Calculations on Ga2 Mo1 Rh3 in P4/mmm with r²SCAN yield a G of 100 GPa, a Young modulus of 263 GPa, a Poisson's ratio of 0.32, a density ρ of 10.9 g/cm³, a hydrostatic bulk modulus of 240 GPa and a universal elastic anisotropy index of 1.1.
Calculations on Cd1 Cu2 Se1 Sn1 Te3 in Cm with r²SCAN yield a G of 21 GPa and a Young modulus of 55 GPa.
With r²SCAN, we obtain for TiSiSe in P4/nmm a G of 45.1 GPa, a Young modulus of 105 GPa, a Poisson's ratio of 0.17, a density ρ of 4.90 g/cm³, a hydrostatic bulk modulus of 20.5 GPa and a universal elastic anisotropy index of 9.4.
Calculations on Co1 Mo5 Nb6 in Immm with r²SCAN yield a G of 85.5 GPa, a Young modulus of 226 GPa, a Poisson's ratio of 0.32, a density ρ of 9.27 g/cm³, a hydrostatic bulk modulus of 215 GPa and a universal elastic anisotropy index of 0.46.